DFT results

r2SCAN meta-GGA run on tetragonal SrYPt2 (space group P4/mmm, no. 123) finished: nearest neighbours (Y–Pt) = 2.95 Å, nearest neighbours (Sr–Pt) = 3.27 Å
r²SCAN+rVV10 run on monoclinic Cs2TlBi2 (space group C2/c, no. 15) finished: nearest neighbours (Tl–Bi) = 3.14 Å, nearest neighbours (Cs–Bi) = 3.89 Å
r²SCAN+rVV10 run on monoclinic In3HfF7 (space group Cm, no. 8) finished: nearest neighbours (Hf–F) = 1.97 Å, nearest neighbours (In–F) = 2.28 Å
r2SCAN meta-GGA run on tetragonal V2MnCo (space group P4/mmm, no. 123) finished: nearest neighbours (V–Mn) = 2.48 Å, nearest neighbours (V–Co) = 2.50 Å
r²SCAN+rVV10 run on orthorhombic ordered In0.5Al0.5PSe4 (space group P222, no. 16) finished: nearest neighbours (P–Se) = 2.23 Å, nearest neighbours (Al–Se) = 2.39 Å, nearest neighbours (In–Se) = 2.58 Å
r2SCAN meta-GGA run on β-V2H (space group C2/m, no. 12) finished: nearest neighbours (V–H) = 1.78 Å
r2SCAN meta-GGA run on monoclinic LiBa2GaO4 (space group P21/m, no. 11) finished: nearest neighbours (Li–O) = 1.84 Å, nearest neighbours (Ga–O) = 1.85 Å, nearest neighbours (Ba–O) = 2.70 Å
r2SCAN meta-GGA run on tetragonal ordered Hf0.5Zr1.5Rh (space group P4mm, no. 99) finished: nearest neighbours (Hf–Rh) = 2.82 Å, nearest neighbours (Zr–Rh) = 2.84 Å
r2SCAN meta-GGA run on orthorhombic Y3Ru3Zn8 (space group Immm, no. 71) finished: nearest neighbours (Zn–Zn) = 2.49 Å, nearest neighbours (Ru–Zn) = 2.56 Å, nearest neighbours (Y–Ru) = 2.94 Å, nearest neighbours (Y–Zn) = 3.01 Å
r2SCAN meta-GGA run on cubic LaMg2Zn (space group F-43m, no. 216) finished: nearest neighbours (La–Mg) = 3.14 Å, nearest neighbours (La–Zn) = 3.14 Å, nearest neighbours (Mg–Mg) = 3.14 Å
r2SCAN meta-GGA run on hexagonal Pd6GaSb2 (space group P-62m, no. 189) finished: nearest neighbours (Pd–Ga) = 2.53 Å, nearest neighbours (Pd–Sb) = 2.64 Å
r2SCAN meta-GGA run on tetragonal TiNbMoZn (space group P4mm, no. 99) finished: nearest neighbours (Nb–Mo) = 2.73 Å, nearest neighbours (Ti–Mo) = 2.74 Å, nearest neighbours (Ti–Zn) = 2.74 Å
r2SCAN meta-GGA run on Sc2Mn3Si (space group C2) finished: nearest neighbours (Mn–Mn) = 2.55 Å, nearest neighbours (Mn–Si) = 2.56 Å, nearest neighbours (Sc–Si) = 2.92 Å
r2SCAN meta-GGA run on rhombohedral Ti4Co3Pd (space group R-3m, no. 166) finished: nearest neighbours (Ti–Co) = 2.54 Å, nearest neighbours (Ti–Pd) = 2.67 Å
r2SCAN meta-GGA run on trigonal K3CdZn2F9 (space group P-3m1, no. 164) finished: nearest neighbours (Zn–F) = 2.01 Å, nearest neighbours (Cd–F) = 2.19 Å, nearest neighbours (K–F) = 2.91 Å
r²SCAN+rVV10 run on RbNaYCl5 (space group C2/c) finished: nearest neighbours (Na–Cl) = 2.61 Å, nearest neighbours (Y–Cl) = 2.62 Å, nearest neighbours (Rb–Cl) = 3.22 Å
r2SCAN meta-GGA run on tetragonal NaBePO4 (space group I-4, no. 82) finished: nearest neighbours (P–O) = 1.54 Å, nearest neighbours (Be–O) = 1.63 Å, nearest neighbours (Na–O) = 2.33 Å
r2SCAN meta-GGA run on cubic MgRuRhGe (space group F-43m, no. 216) finished: nearest neighbours (Mg–Rh) = 2.62 Å, nearest neighbours (Mg–Ru) = 2.62 Å, nearest neighbours (Ru–Ge) = 2.62 Å
r2SCAN meta-GGA run on monoclinic K3Ca(PO4)2 (space group C2/m, no. 12) finished: nearest neighbours (P–O) = 1.54 Å, nearest neighbours (Ca–O) = 2.30 Å, nearest neighbours (K–O) = 2.60 Å
r²SCAN+U run on trigonal MnTa2O6 (space group P-31m, no. 162) finished: nearest neighbours (Ta–O) = 1.99 Å, nearest neighbours (Mn–O) = 2.24 Å
r²SCAN+rVV10 run on Rb2TlAg2Br7 (space group I4/mmm) finished: nearest neighbours (Ag–Br) = 2.65 Å, nearest neighbours (Rb–Br) = 3.38 Å, nearest neighbours (Tl–Br) = 3.62 Å
r2SCAN meta-GGA run on Ca3SnSi2O9 (space group P21/c) finished: nearest neighbours (Si–O) = 1.60 Å, nearest neighbours (Sn–O) = 2.01 Å, nearest neighbours (Ca–O) = 2.32 Å
r²SCAN+U run on CuTi2O5 (space group C2/c) finished: nearest neighbours (Ti–O) = 1.80 Å, nearest neighbours (Cu–O) = 1.99 Å
r²SCAN+rVV10 run on Fr2PdI2Cl4 (space group I4/mmm) finished: nearest neighbours (Pd–Cl) = 2.32 Å, nearest neighbours (I–I) = 2.83 Å, nearest neighbours (Fr–Cl) = 3.69 Å
r2SCAN meta-GGA run on TiCoRhAl (space group F-43m) finished: nearest neighbours (Co–Al) = 2.59 Å, nearest neighbours (Ti–Co) = 2.59 Å, nearest neighbours (Ti–Rh) = 2.59 Å
r2SCAN meta-GGA run on Rb2KNbOF5 (space group I4mm) finished: nearest neighbours (Nb–O) = 1.78 Å, nearest neighbours (Nb–F) = 2.07 Å, nearest neighbours (K–F) = 2.51 Å, nearest neighbours (Rb–F) = 3.03 Å
r²SCAN+rVV10 run on Na2B12I12 (space group P-1) finished: nearest neighbours (B–B) = 1.78 Å, nearest neighbours (B–I) = 2.16 Å, nearest neighbours (Na–I) = 3.20 Å
r2SCAN meta-GGA run on Zn2BeO3 (space group Imm2) finished: nearest neighbours (Be–O) = 1.63 Å, nearest neighbours (Zn–O) = 1.96 Å
r2SCAN meta-GGA run on monoclinic Ca3Mg7Pt4 (space group C2/m, no. 12) finished: nearest neighbours (Mg–Pt) = 2.64 Å, nearest neighbours (Ca–Pt) = 3.03 Å
r2SCAN meta-GGA run on ScCuSi (space group P63/mmc) finished: nearest neighbours (Cu–Si) = 2.33 Å, nearest neighbours (Sc–Cu) = 2.88 Å
r2SCAN meta-GGA run on monoclinic La2Ti4O11 (space group C2/c, no. 15) finished: nearest neighbours (Ti–O) = 1.76 Å, nearest neighbours (La–O) = 2.40 Å
r2SCAN meta-GGA run on hexagonal Zr3Ti2Ir3 (space group P63/mcm, no. 193) finished: nearest neighbours (Ti–Ti) = 2.64 Å, nearest neighbours (Zr–Ir) = 2.74 Å